hexagonal Gd2O3 (P-3m1), +0.5% biaxial strain in the (10-10) plane
functional: DFT (PBEsol)
largest atomic spin magnetic moment: 6.778 μB
strain energy per atom: 0.217 meV per atom
average in-plane stress (σ_xx + σ_yy)/2 (tensile > 0): 0.652 GPa

tetragonal ordered Rb2Se0.5S0.5 (P4/mmm)
functional: r²SCAN+rVV10
K/G: 2.51
speed of longitudinal sound waves: 2.93 km/s
transverse sound velocity: 1.50 km/s
mean sound velocity v_m: 1.68 km/s
Θ_D: 146 K
amorphous limit of the lattice thermal conductivity: 0.28 W/mK

rhombohedral CaLa2Pt (R3m)
functional: r2SCAN meta-GGA
mean Bader basin volume V_Bader of Ca: 38.2 Å^3
mean Bader basin volume V_Bader of La: 39.3 Å^3
mean Bader basin volume V_Bader of Pt: 35.1 Å^3

orthorhombic Sm2CrNiSi4 (Pmmn), double counting: fixed, bands: r2scan, kelvin: 600
functional: r²SCAN+DMFT at 600 K with a fixed double counting, paramagnetic
remark: 4f levels left out; 4f moments left out
E_g (DMFT, paramagnetic): 0.0 eV
long-time local moment from DMFT: 2.07 μB
DMFT instantaneous local magnetic moment: 2.8 μB